Calculated properties

* LaAu₄GaAl₈ [I4/mmm, no. 139]: r²SCAN cell volume 1060 Å³, number of formula units Z 4, volume per atom 18.93 Å³
* mercury difluoride (HgF₂) [P4₂/mnm, no. 136]: PBEsol+U cell volume (6 atoms) 99.91 Å³
* diindium trisulfide (In₂S₃) [R3̄c, no. 167]: PET-OMat-S (machine-learned potential) cell volume (hexagonal axes, Z = 6) 687.9 Å³, volume per atom 22.93 Å³
* Nb₂WTiO₈ [Cmmm, no. 65]: HSE06 cell volume (24 atoms) 269.0 Å³, volume per atom 11.21 Å³